Simulation summary

YRh3B2 [P6/mmm] by DFT (r2SCAN) => Cv(50 K) 34.2 J/(mol K), Cv(100 K) 73.2 J/(mol K), Cv(200 K) 112.8 J/(mol K), Cv(298 K) 129.6 J/(mol K), Cv(600 K) 144.0 J/(mol K), Cv(1000 K) 147.6 J/(mol K)
Fe15Ir [Pm-3m] by DFT (r2SCAN) => Cv(50 K) 54 J/(mol K), Cv(100 K) 197 J/(mol K), Cv(200 K) 326 J/(mol K), Cv(298 K) 363 J/(mol K), Cv(600 K) 390 J/(mol K), Cv(1000 K) 395 J/(mol K)
hexagonal close-packed Lu by DFT (r2SCAN) => Cv(50 K) 15.4 J/(mol K), Cv(100 K) 21.9 J/(mol K), Cv(200 K) 24.1 J/(mol K), Cv(298 K) 24.6 J/(mol K), Cv(600 K) 24.9 J/(mol K), Cv(1000 K) 24.9 J/(mol K); vs observed: heat capacity 26.86 J/(mol K) (298.15 K)
Ba3CoRu2O9 [P-3m1] by r2SCAN+U => Cv(50 K) 52 J/(mol K), Cv(100 K) 142 J/(mol K), Cv(200 K) 255 J/(mol K), Cv(298 K) 306 J/(mol K), Cv(600 K) 354 J/(mol K), Cv(1000 K) 366 J/(mol K)
Rb2PtTe2 [Immm] by r2SCAN+rVV10 => Cv(50 K) 73.0 J/(mol K), Cv(100 K) 105.5 J/(mol K), Cv(200 K) 119.0 J/(mol K), Cv(298 K) 122.0 J/(mol K), Cv(600 K) 124.0 J/(mol K), Cv(1000 K) 124.5 J/(mol K)
CeHf3O8 [P1] by DFT (r2SCAN) => Cv(50 K) 37 J/(mol K), Cv(100 K) 97 J/(mol K), Cv(200 K) 186 J/(mol K), Cv(298 K) 233 J/(mol K), Cv(600 K) 278 J/(mol K), Cv(1000 K) 292 J/(mol K)
Na3FeF6 [P21/c] by r2SCAN+U => Cv(50 K) 44 J/(mol K), Cv(100 K) 113 J/(mol K), Cv(200 K) 188 J/(mol K), Cv(298 K) 217 J/(mol K), Cv(600 K) 240 J/(mol K), Cv(1000 K) 246 J/(mol K)
Ca4Te2SeS [P2/m] by r2SCAN+rVV10 => Cv(50 K) 63.2 J/(mol K), Cv(100 K) 136.0 J/(mol K), Cv(200 K) 180.0 J/(mol K), Cv(298 K) 190.4 J/(mol K), Cv(600 K) 196.8 J/(mol K), Cv(1000 K) 198.4 J/(mol K)